Simulation summary

When the random-alloy phase of Mn0.25Cr0.75B4 in Pnnm is calculated with DFT (r2SCAN), the mean nearest-neighbor Cr–B bond distance is 2.16 Å and the mean nearest-neighbor Mn–B bond distance is 2.16 Å.

We ran r²SCAN+U on a random alloy of YV0.75Mn0.25O3 in Pnma and found that its mean nearest-neighbor V–O bond distance is 2.01 Å and its mean nearest-neighbor Mn–O bond distance is 2.08 Å.

We ran DFT (r2SCAN) on the random-alloy phase of IrSb0.75As2.25 in Im-3 and found that its mean nearest-neighbor Ir–As bond distance is 2.48 Å, its mean nearest-neighbor Ir–Sb bond distance is 2.57 Å, its average NN distance d(As–As) is 2.59 Å, its mean nearest-neighbor As–Sb bond distance is 2.68 Å and its average NN distance d(Sb–Sb) is 2.77 Å.

We ran DFT (r2SCAN) on the random-alloy phase of Co2Mn0.25Ta0.75Al in Fm-3m and found that its mean nearest-neighbor Co–Mn bond distance is 2.54 Å and its mean nearest-neighbor Co–Ta bond distance is 2.54 Å.